compound  space group  functional  result
CsAlTe$_{2}$  C2/c  r²SCAN+rVV10 shifted to the HSE06 gap  n$_{∞}$ 2.24; optical permittivity ε$_{opt}$ 5.00; n(589 nm) 2.37; long-wavelength Δn 0.119; refractive-index anisotropy at 589 nm 0.136; Abbe number (ν$_{d}$) 12
Na$_{4}$GeO$_{4}$  P$\bar{1}$  r2SCAN  V/N 13 Å3/atom